Computed values

* cubic osmium palladium arsenide OsPdAs (F-43m, no. 216): r2SCAN-L DOS near E<sub>F</sub> (about ±0.2 eV) 0.448 states/eV per atom, mean carrier speed at the Fermi energy 6.954 10⁵ m/s